Calculations on HP-clinoenstatite magnesium metasilicate with rigid-ion Morse (force field) yield a volume of the conventional unit cell (Z = 8) of 441.6 Å³.
Calculations on Mg4SnSiO8 (P3m1) with HSE yield a volume of the conventional unit cell of 157.8 Å³ and a number of formula units Z of 1.
With MACE-MPA-0 (machine-learned potential), we obtain for chalcopyrite Ga2AsSb a volume of the conventional unit cell (16 atoms) of 425.8 Å³.
Calculations on BaSrRu2O6 (Imm2) with MACE-MPA-0 (machine-learned potential) yield a volume of the conventional unit cell of 260.2 Å³ and a number of atoms in the cell of 20.
Calculations on MnAg2GeS4 (I-4, #82) with GGA-PBEsol yield a volume of the conventional unit cell (16 atoms) of 337.5 Å³.
Calculations on barium titanium nitride (BaTiN2) (P4/nmm, #129) with PET-OMAD-S (machine-learned potential) yield a volume of the conventional unit cell of 125.1 Å³ and a number of formula units Z of 2.
Calculations on the Sr-Pd compound Sr2Pd (I4/mcm, #140) with PET-MAD-S 1.6 (machine-learned potential) yield a volume of the conventional unit cell of 401.5 Å³, a number of atoms in the cell of 12 and a volume per atom of 33.46 Å³.
With LDA, we obtain for lutetium copper sulfide (LuCuS2) (P3m1, #156) a volume of the conventional unit cell (4 atoms) of 72.53 Å³.
Calculations on Bi2SSeCl2 (Cm, #8) with LDA yield a volume of the conventional unit cell of 322.8 Å³, a number of atoms in the cell of 12 and a volume per atom of 26.90 Å³.
With r²SCAN+D3(BJ), we obtain for TiCl2 (titanium(II) chloride) (Cm, #8) a volume of the conventional unit cell (Z = 2) of 113.3 Å³.
Calculations on Ba3PtC2 (R-3) with HSE yield a volume of the conventional unit cell (hexagonal axes) of 1284 Å³ and a number of atoms in the cell of 36.
Calculations on bismuth iron oxide (BiFe3O6) (Pna21, #33) with r²SCAN+U yield a volume of the conventional unit cell (Z = 4) of 485.2 Å³.
Calculations on vanadium gallium silicide (V5GaSi2) (I4/mcm, #140) with r²SCAN yield a volume of the conventional unit cell of 425.3 Å³, a number of formula units Z of 4 and a volume per atom of 13.29 Å³.
Calculations on ZnIn2Se4 (zinc indium selenide) (Aem2, #39) with PET-MAD-S 1.6+D3(BJ) (machine-learned potential) yield a volume of the conventional unit cell of 749.4 Å³ and a number of atoms in the cell of 28.
Calculations on zirconium niobium tungsten nitride (ZrNbWN3) (P-3m1, #164) with SevenNet-l3i5 (machine-learned potential) yield a volume of the conventional unit cell of 132.1 Å³ and a number of atoms in the cell of 12.
Calculations on Sr4AuZn3 (Pmm2) with HSE yield a volume of the conventional unit cell (Z = 1) of 256.2 Å³.
With r²SCAN+D4, we obtain for TiGeSe3 (Pnma, #62) a volume of the conventional unit cell (Z = 4) of 480.2 Å³.
With r²SCAN, we obtain for Mg2As2O7 (magnesium diarsenate) (P21/c, #14) a volume of the conventional unit cell of 499.4 Å³ and a number of formula units Z of 4.
Calculations on AlRuO4 (I41md) with r²SCAN yield a volume of the conventional unit cell (Z = 4) of 234.7 Å³ and a volume per atom of 9.780 Å³.
With r²SCAN, we obtain for the Nb-Ir-Zn compound NbIrZn (P-62m, #189) a volume of the conventional unit cell (9 atoms) of 137.1 Å³.
With GGA-PBEsol, we obtain for Ga4In3NAs6 (R3m, #160) a volume of the conventional unit cell (hexagonal axes, Z = 3) of 981.9 Å³.
Calculations on the Ba-Pt compound BaPt (P63/mmc, #194) with GGA-PBEsol yield a volume of the conventional unit cell of 116.9 Å³, a number of formula units Z of 2 and a volume per atom of 29.23 Å³.
Calculations on nickel chromium selenide (Ni2Cr2Se5) (C2/m, #12) with r²SCAN+rVV10 yield a volume of the conventional unit cell of 653.0 Å³ and a number of atoms in the cell of 36.
Calculations on mercury magnesium selenide (HgMgSe2) (R3m, #160) with GGA-PBEsol yield a volume of the conventional unit cell (hexagonal axes) of 330.5 Å³ and a number of atoms in the cell of 12.